Calculated properties

| crystal | space group | system | functional | remark | result |
|---|---|---|---|---|---|
| tetragonal Cu$_2$O$_5$Ru | P4mm | - | r2SCAN+rVV10 | - | field gradient Vzz (Cu) -6.72 ×10²¹ V/m²; field gradient's asymmetry (Cu) 0.41; quadrupole coupling size (Cu) 35.7 MHz; highest NQR line (Cu) 18.4 MHz; field gradient Vzz (Ru) 38.0 ×10²¹ V/m²; field gradient's asymmetry (Ru) 0.00 |
| LaSiP3 | P21/c | interstitial H | r2SCAN with HSE06 band edges | - | transition level above valence band (+1/-1) 0.98 eV; transition level below conduction band (+1/-1) 0.29 eV |
| (100)-oriented orthorhombic AlO$_3$Y surface | Cmcm | top layer 2 O, then Y | r2SCAN meta-GGA | - | surface energy 1.14 J/m² |
| amorphous arsenic-sulfur (50 at.% As and 50 at.% S) | - | - | r2SCAN+rVV10 | a learned potential made the glass | harmonic heat capacity (500 K) 0.450 J/(g K); harmonic heat capacity (600 K) 0.455 J/(g K) |
| Hf2GeN | P63/mmc | - | r2SCAN meta-GGA | - | computed band gap 0.00 eV |
| Cs2TcBr6 | Fm-3m | - | r2SCAN+rVV10 | - | energy above hull 0.0 meV/atom; cohesive energy 3.27 eV/atom; density 4.67 g/cm³ |
| Ba2BiTaO6 | R-3 | - | r2SCAN meta-GGA | - | electrons per atom (filled shells, Ba 5p) 5.9; band centre from the valence band top (filled shells, Ba 5p) -11.93 eV; electrons per atom (filled shells, Bi 6s) 1.8; band centre from the valence band top (filled shells, Bi 6s) -8.43 eV; electrons per atom (filled shells, Bi 6p) 1.3; band centre from the valence band top (filled shells, Bi 6p) -4.79 eV |
| orthorhombic BeO$_4$Y$_2$ | Pnma | - | r2SCAN meta-GGA | - | elastic constant (C44) 47.0 GPa; elastic constant (C55) 95.4 GPa; elastic constant (C66) 58.5 GPa |
| triclinic B$_9$Cs$_2$HgSe$_9$ | P$\bar{1}$ | - | r2SCAN meta-GGA | - | energy above hull 0.0 meV/atom; cohesive energy 4.36 eV/atom; density 3.89 g/cm³; formation energy with spin-orbit coupling -0.537 eV/atom |
| orthorhombic CsO(010)/hexagonal BaAgP(11$\bar{2}$0) interface | - | - | r2SCAN+rVV10 with HSE06 band edges | - | valence offset (film less substrate) -1.33 eV; conduction offset (film less substrate) 1.16 eV |
| malayaite (CaO$_5$SiSn) | - | - | r2SCAN meta-GGA | - | highest polar longitudinal frequency 1005 cm-1 |
| orthorhombic Co$_5$MoRuW | Amm2 | - | HISS | - | computed band gap 0.00 eV |
| cubic Ge$_6$Ho$_4$Ir$_7$ | Im$\bar{3}$m | - | r2SCAN meta-GGA | - | volume 17.0 Å³ per atom |
| tetragonal InLa$_2$Mg | P4/mmm | - | r2SCAN meta-GGA | - | states at the Fermi level 0.86 per eV per atom |
| rhombohedral Cr$_2$NiO$_6$Ti | R3 | - | optB88-vdW | - | largest spin moment on one atom 2.733 μB |
| tetragonal ordered K$_{0.5}$Rb$_{0.5}$GaTe$_2$ | I422 | - | SevenNet-0 (machine-learned potential) | - | transverse speed of sound in a polycrystal 1.130 km/s; elastic Debye temperature 115.5 K |
| monoclinic C$_3$GeSi$_{12}$ | Cm | - | HSE06 hybrid DFT | - | density of states within about 0.4 eV of the Fermi level 0.084 states/eV per atom |
| Ba6Bi2NF | Fm-3m | - | r2SCAN+rVV10 | - | reflectance (450 nm) 36 %; reflectance (550 nm) 28 %; reflectance (633 nm) 20 %; reflectance (650 nm) 18 % |
| ZnInGaSe2S2 | C2 | - | r2SCAN meta-GGA | - | elastic constant (C46) 0.3 GPa |
| orthorhombic AgSr$_6$Zn$_5$ | Cmmm | - | r2SCAN meta-GGA | - | volume 29.3 Å³ per atom |
| LaMg2Zn4 | I4/mmm | - | r2SCAN meta-GGA | - | nearest neighbours (Zn–Zn) 2.60 Å; nearest neighbours (Mg–Mg) 2.79 Å; nearest neighbours (La–Zn) 3.09 Å |
| trigonal Cu$_8$Ga$_3$Sc | P3m1 | - | r2SCAN meta-GGA | - | reflectance (450 nm) 65 %; reflectance (550 nm) 74 %; reflectance (633 nm) 73 %; reflectance (650 nm) 73 % |
| triclinic Ba$_2$Na$_2$O$_2$S$_4$U | P$\bar{1}$ | point defect F$_{O}$, at the allowed chemical potentials that minimize its formation energy | r2SCAN with HSE06 band edges | - | formation energy with Fermi level in mid gap 0.36 eV |
| cubic O$_6$Ra$_2$RuSr | Fm$\bar{3}$m | - | r2SCAN meta-GGA | - | unscreened plasma energy of free electrons 0.72 eV; lowest plasmon 0.70 eV; width of clear window above plasmon 0.37 eV; sunlight absorbed by an opaque piece 78 %; daylight through a 10 nm film 67 %; mean interband ε2 from 800 to 2500 nm 1.9 |
| rhombohedral ordered In$_{0.4}$Ga$_{0.4}$Al$_{0.2}$Sb | R3m | - | PET-OMat-S (machine-learned potential) | - | bulk modulus 42 GPa |
| triclinic BaBr$_8$Co$_2$Cs | P$\bar{1}$ | - | r2SCAN+U+rVV10 | - | electrons per atom (filled shells, Br 4p) 5.6; band centre from the valence band top (filled shells, Br 4p) -1.46 eV |
| YCoRuB2 | I-4m2 | - | r2SCAN meta-GGA | - | interband ε2 (3 eV) 9.4; interband ε2 (5 eV) 8.4 |
| tetragonal Al$_6$Ni$_3$Ru$_2$ | I4/mmm | - | r2SCAN meta-GGA | - | bulk modulus 183 GPa |
| RhNb3(PO4)6 | R3 | - | r2SCAN + SOC | The undoped crystal's own electrons and holes change the coefficient by 10 μV/K or more up to 10¹⁸ per cm³ at 900 K, and the second set's often at heavier doping and lower temperature too. Those values hang on the gap, and on giving electrons and holes the same relaxation time. r2SCAN usually makes a gap too narrow. HSE06 gives these bands a gap of 3.23 eV; The holes are so heavy that they may hop rather than move in bands, which the calculation assumes | undoped carriers of each sign (900 K) 2e+16 per cm³ |
| amorphous Ta$_{0.75}$Ti$_{0.15}$Ba$_{0.1}$O$_{2.27}$ | - | - | r2SCAN+rVV10 | a learned potential made the glass | density 6.95 g/cm³ |
| Ba2ZnAsP | Ima2 | - | r2SCAN meta-GGA | - | volume 29.7 Å³ per atom |
| monoclinic BiLi$_2$SbSe$_4$ | P2/m | - | r2SCAN meta-GGA | - | lowest optical phonon at the zone centre (negative if imaginary) -45.96 cm⁻¹ |